DFT results

fluorite-type platinum dialuminide (Fm-3m, no. 225), Li_{Pt} center, 1 out of 16 by GGA-PBEsol → density of states N(E) averaged over approximately EF ± 0.4 eV 0.372 states/eV per atom
La4RhAu3 (Pmm2, no. 25) by r²SCAN → DOS at the Fermi level (SOC included) 0.67 per eV per atom